Calculations on Ba2EuI6 (space group R-3) with GGA-PBE yield a magnetic moment of 7.00 μB/formula unit. With r2SCAN+SOC, we obtain for HfMn2Zn3 (space group P4/mmm) (remark: not the ground state) a total magnetic moment of 7.36 μB per formula unit. Calculations on CoNi (space group P4/nmm) with HSE yield a total magnetic moment of 2.68 μB/formula unit. Calculations on Y5Ir2In (space group I4/mcm) with r²SCAN yield a net magnetic moment of 0.5 μB/formula unit. Calculations on Sr3In4Al2 (space group Cm) with r²SCAN yield a net moment of 0.00 μB/formula unit. Calculations on ZnMn4S2Te3 (space group R3m) with HSE (remark: another spin order may be lower) yield a magnetic moment of 20.0 μB/formula unit. Calculations on Re2MoS4Se2 (space group P-6m2) with LDA (VWN) yield a total spin moment per formula unit of 0.00 μB. With LDA, we obtain for Mn9Ag2IrN3 (space group P-3m1) (remark: another spin order may be lower) a total spin moment of 27.18 μB per formula unit. With r²SCAN, we obtain for infinite-layer barium cuprate a magnetic moment per formula unit of 0.00 μB. With HSEsol, we obtain for AuCu3-type uranium trialuminide (remark: not the ground state) a total spin moment per formula unit of 2.85 μB. Calculations on CaMgMn3O8 (space group Cm) with revPBE (remark: another spin order may be lower) yield a total magnetic moment of 9.00 μB per formula unit. With r²SCAN, we obtain for V3Se2Te4 (space group P-6m2) (remark: another spin order may be lower) a total magnetic moment per formula unit of 3.07 μB. With r2SCAN+U, we obtain for Pb3Mn3(TeO6)(PO4)2 (space group P321) (remark: the magnetic order is undecided) a magnetic moment of 5.00 μB per formula unit. With r²SCAN, we obtain for Tc5CoGe2 (space group Amm2) a magnetic moment of 0.00 μB per formula unit. With HSE, we obtain for Sr2LuOsO6 (space group P21/c) a magnetic moment of 0.00 μB per formula unit. With r²SCAN, we obtain for Gd3SnO (space group Pm-3m) a magnetic moment of 0.00 μB/formula unit.